Calculated properties

CuZn₂ScS₄ (I-42m)
functional: DFT-PBE
cell volume: 332.0 Å³
number of atoms in the cell: 16

ideal β-cristobalite GeO₂ (Fd-3m)
functional: DFT (LDA)
remark: doubtful
cell volume: 491.6 Å³
number of atoms in the cell: 24